* potassium calcium chloride (K2CaCl4) (space group C2/m, #12): r2SCAN+D3(BJ) lowest optical phonon frequency at Γ (imaginary shown as negative) 68.67 1/cm, direction-averaged optical dielectric constant 2.528, long-wavelength index of refraction (isotropic average) 1.590
* Ti-Rh-Al compound Ti4Rh5Al (space group P4/mmm, #123), (110) surface, 8.2 Å film: PBEsol specific surface energy 2.2 J/m^2